crystal  space group  method  result
PtTe  #131  rev-vdW-DF2  cell volume V (4 atoms) 109.9 Å³
MoPt6Cu  #123  DFT (r2SCAN)  unit cell volume (Z = 1) 118.5 Å³
CuSc3O5  #31  DFT (r2SCAN)  unit cell volume 220.0 Å³; number of formula units Z 2
Ca3SbI3  I4132  r2SCAN+rVV10  unit cell volume (Z = 8) 2034 Å³; volume per atom 36.32 Å³